DFT results

Au4Ti (I4/m, #87) / PBEsol+DMFT / electronic heat capacity coefficient γ 7.715 mJ/(mol K²)